Simulation summary

We ran r²SCAN on Ti9N10 (Cmmm) and found that its density is 5.09 g/cm³, its energy above competing phases is 36 meV/atom, its cohesive energy is 6.58 eV/atom and its states at Fermi level is 0.33 per eV per atom. When Ru2GaAl (Fm-3m, #225) is calculated with r²SCAN, the mean interband ε2 from 800 to 2500 nm is 6.9. When TaTi2Se6 (C2/m, #12) (in the unit cell of TaSn2Se6) is calculated with r²SCAN, the density of states within about 0.2 eV of the Fermi level is 0.541 states/eV per atom, the spin polarisation near the Fermi level is 75.85 % and the largest spin moment on one atom is 0.357 μB. When CaY6Te8 (Fm-3m, #225) is calculated with r2SCAN+rVV10, the colour CIELAB (L*) is 47, the colour CIELAB (a*) is -3, the colour CIELAB (b*) is -23 and the colour CIELAB (C*) is 23. When BeFeGe2O6 (C2/c, #15) is calculated with r2SCAN+U, the mean electron effective mass is 0.42 electron masses. When HfTaCr (Imma, #74) is calculated with r2SCAN + spin-orbit coupling, the orbital moments (spins along c, Cr) is -0.081 μB. When a Fe atom occupying a Ga lattice site (FeGa) in gallium monosulfide (R-3m, #166) (1 out of 14) is calculated with HISS, the calculated gap between filled and empty levels is 1.173 eV, the net spin moment of the cell is 5 μB and the largest spin moment on one atom is 3.763 μB. We ran HSE06+D3(BJ) on PoAsBr (P3m1, #156) and found that its mean electron effective mass is 0.13 electron masses.